Computed values

Zn2RhLa3 in P4/mmm; PBEsol+DMFT; Sommerfeld constant: 12.966 mJ/(mol K²)